BeScON [Pca21] by r²SCAN -> magnetic moment per formula unit 0.00 μB
CuNi$_2$P$_2$ [Cmcm] by r²SCAN -> magnetic moment 0.00 μB per formula unit
RhOsHf$_2$ [Fm$\bar{3}$m] by r²SCAN -> total spin moment per formula unit 0.00 μB
Bi3Co2NbO9 [P21/c] by r²SCAN+U -> total magnetic moment per formula unit 0.00 μB
Ir$_3$YP [P4/nmm] by r²SCAN -> magnetic moment 0.00 μB/formula unit
Cu2CrInO4 [C2/m] by PBEsol (remark: not the ground state) -> magnetic moment 0.00 μB/formula unit
Pu$_3$PaLi$_4$S$_8$ [R$\bar{3}$m] by r²SCAN -> magnetic moment 17.00 μB/formula unit
CuZnO$_4$H$_4$ [P2$_1$] by r²SCAN+rVV10 -> net magnetic moment 0.00 μB/formula unit
SrC$_6$Cl [P$\bar{3}$m1] by r²SCAN -> magnetic moment 0.00 μB/formula unit
double perovskite WZnSr$_2$O$_6$ [P2$_1$/c] by r²SCAN+rVV10 -> total spin moment 0.00 μB/formula unit
BaVO(H$_2$PO$_4$)(PO$_4$)·H$_2$O [P2$_1$/c] by r²SCAN+U -> total spin moment 1.00 μB/formula unit
monoclinic sodium beryllium phosphate [Pc, No. 7] by r²SCAN+rVV10 -> total spin moment 0.00 μB/formula unit